Computed values

formula  symmetry  system  functional  electron DP constant [eV]
monoclinic BiIn2GaS6  #11  -  strained cells' levels (r²SCAN, without spin-orbit coupling)  2.4
monoclinic AuInSiTe4  #5  -  strained cells' levels (r²SCAN, without spin-orbit coupling)  1.8
tetragonal AgCuInGaTe4  #82  -  strained cells' levels (r²SCAN, without spin-orbit coupling)  6.5
Mg5Te4S  I-4  temperature: 900, bands: hse06, carriers: electrons, doping: 19  strained cells' levels (r²SCAN, without spin-orbit coupling)  3.1
triclinic GaS2  #2  temperature: 900, bands: hse06, carriers: electrons, doping: 19  strained cells' levels (r²SCAN, without spin-orbit coupling)  3.3
monoclinic ordered AgGaTe0.5Se1.5  #5  -  strained cells' levels (r²SCAN, without spin-orbit coupling)  5.7
triclinic ScTeSe  #2  temperature: 600, bands: hse06, carriers: electrons, doping: 19  strained cells' levels (r²SCAN, without spin-orbit coupling)  4.0